Calculated properties

At the DFT (r2SCAN) level, Ni4Pt5 in P1 shows a states at Fermi level with spin-orbit coupling of 0.83 per eV per atom and a cohesive energy with spin-orbit coupling of 4.95 eV/atom.
At the DFT (r2SCAN) level, Hf2Ru5InB2 in P4/mbm shows a states at Fermi level with spin-orbit coupling of 0.63 per eV per atom.
At the DFT (r2SCAN) level, Y2IrGa6 in C2/m shows a states at Fermi level with spin-orbit coupling of 0.38 per eV per atom.
At the r²SCAN+U+rVV10 level, PbMnO3 in P2/c shows a states at Fermi level with spin-orbit coupling of 0.34 per eV per atom.
According to DFT (r2SCAN), Y7Ir2Se2 in Imm2 has a states at Fermi level with spin-orbit coupling of 0.53 per eV per atom.
At the DFT (r2SCAN) level, HfTi2Te in Pnma shows a states at Fermi level with spin-orbit coupling of 0.79 per eV per atom.
According to DFT (r2SCAN), CaLa3Ir in P-1 has a states at Fermi level with spin-orbit coupling of 0.98 per eV per atom and a cohesive energy with spin-orbit coupling of 4.39 eV/atom.
According to DFT (r2SCAN), SrCu2Sb2 in C2/m has a states at Fermi level with spin-orbit coupling of 0.16 per eV per atom.
At the DFT (r2SCAN) level, La2IrPdP2 in P-6m2 shows a states at Fermi level with spin-orbit coupling of 0.38 per eV per atom.
At the r²SCAN+rVV10 level, TlPb2Cl6 in P42/mnm shows a states at Fermi level with spin-orbit coupling of 0.25 per eV per atom.
According to r²SCAN+rVV10, CaSb3Se6 in P21/m has a states at Fermi level with spin-orbit coupling of 0.26 per eV per atom.
At the DFT (r2SCAN) level, NbPt12Sn3 in P4/mmm shows a states at Fermi level with spin-orbit coupling of 0.30 per eV per atom.